Computed values

[r2SCAN+rVV10] amorphous Hf77La18Ba5 oxide (remark: a learned potential made the glass): vibrational entropy at 300 K = 2.65 k_B per atom, zero-point energy (ZPE) = 63.2 meV atom⁻¹
[r2SCAN] Sm2Cu2In in P4/mbm: N(E_F) = 0.71 per eV per atom, unrenormalized Sommerfeld coefficient γ_0 = 8.30 mJ/(mol K²), ρ_calc = 8.19 g/cc
[PBEsol+DMFT] Tb2Fe2CSi2 in C2/m, (010) surface, 7.8 Å film: γ = 15.190 mJ/(mol K²)
[r2SCAN] RhAu6Zn12 in R-3m, rhombohedral: convex hull distance ΔE_hull = 91 meV atom⁻¹, cohesive energy (E_coh) = 2.45 eV per atom, N(E_F) = 0.19 per eV per atom, unrenormalized Sommerfeld coefficient γ_0 = 8.6 mJ/(mol K²), ρ_calc = 11.21 g/cc, formation energy with SOC = -0.163 eV per atom
[r2SCAN] La4Ir2Au5 in P2/m: convex hull distance ΔE_hull = 57 meV atom⁻¹, cohesive energy (E_coh) = 5.09 eV per atom, N(E_F) = 0.47 per eV per atom, unrenormalized Sommerfeld coefficient γ_0 = 12.3 mJ/(mol K²), ρ_calc = 11.86 g/cc, formation energy with SOC = -0.804 eV per atom
[r2SCAN] SrPd2Si2 in I4/mmm, tetragonal: vibrational entropy at 50 K = 18.0 J/(mol K), vibrational entropy at 100 K = 58.0 J/(mol K), vibrational entropy at 200 K = 123.5 J/(mol K), vibrational entropy at 298 K = 168.0 J/(mol K), vibrational entropy at 600 K = 252.0 J/(mol K), vibrational entropy at 1000 K = 315.5 J/(mol K)
[r2SCAN] BaNiCuAl5 in Imm2, orthorhombic: convex hull distance ΔE_hull = 21 meV atom⁻¹, cohesive energy (E_coh) = 3.96 eV per atom, N(E_F) = 0.29 per eV per atom, unrenormalized Sommerfeld coefficient γ_0 = 5.52 mJ/(mol K²), ρ_calc = 4.43 g/cc
[r2SCAN] LaAg6Al6 in Immm: convex hull distance ΔE_hull = 11 meV atom⁻¹, cohesive energy (E_coh) = 3.49 eV per atom, N(E_F) = 0.29 per eV per atom, unrenormalized Sommerfeld coefficient γ_0 = 9.0 mJ/(mol K²), ρ_calc = 6.77 g/cc